{"compound": "tetragonal Sc3Ru2Al", "space_group": "P4/mmm", "method": "r²SCAN+SOC", "volume of the conventional unit cell [Å³]": 104.4, "number of formula units Z": 1}
{"compound": "trigonal NiCu3In2", "space_group": "P-3m1", "method": "DFT (LDA)", "conventional cell volume (6 atoms) [Å³]": 81.70}
{"compound": "Tl2BiP2S7", "space_group": "C2/c", "method": "revPBE+D3", "remark": "D3 may have made this false; it relaxed far from the starting structure", "unit cell volume [Å³]": 2466, "number of formula units Z": 8}
{"compound": "rhombohedral In2Ga5P7", "space_group": "R3m", "method": "PET-OMat-S+D3(BJ) (machine-learned potential)", "unit cell volume (hexagonal axes) [Å³]": 909.9, "number of atoms in the cell": 42}
{"compound": "stannite copper manganese tin sulfide", "method": "RPBE", "cell volume V (16 atoms) [Å³]": 349.8}
{"compound": "trigonal Y3C2Cl", "space_group": "P-3m1", "method": "hybrid DFT (HSE06)", "unit-cell volume [Å³]": 112.8, "number of formula units Z": 1, "volume per atom [Å³]": 18.80}
{"compound": "Ta5Mo2", "space_group": "I4/mmm", "method": "DFT (PBEsol)", "volume of the unit cell [Å³]": 236.2, "number of formula units Z": 2}
{"compound": "tetragonal Mg9In2Sn", "space_group": "P4/mmm", "method": "DFT (r2SCAN)", "volume of the conventional unit cell [Å³]": 266.8, "number of atoms in the cell": 12, "volume per atom [Å³]": 22.23}